First-principles data

## Sr2CaCr2O5 (Immm, orthorhombic)
r²SCAN results
volume of the conventional unit cell (20 atoms): 273.6 Å³

## Li2ZnGe3 (P63mc, hexagonal)
GGA-PBE results
volume of the conventional unit cell: 213.0 Å³
number of formula units Z: 2

## CaNiC (P42/mmc)
r²SCAN results
volume of the conventional unit cell (Z = 2): 94.56 Å³

## CuSn2GaO4 (C2/m, monoclinic)
r²SCAN results
volume of the conventional unit cell: 224.6 Å³
number of atoms in the cell: 16